Calculated properties

MoSSe [#51], neutral S vacancy (V(S)), 24-site supercell
functional: PBEsol+DMFT
largest screened d-shell local moment in the paramagnetic phase: 0.094 Bohr magnetons
maximum instantaneous local moment of a d shell: 1.775 Bohr magnetons

Ti2Mn2Ir2AlGe [#115]
functional: PBEsol+DMFT
largest screened d-shell local moment in the paramagnetic phase: 0.573 Bohr magnetons
maximum instantaneous local moment of a d shell: 1.909 Bohr magnetons
quasiparticle mass enhancement: 1.486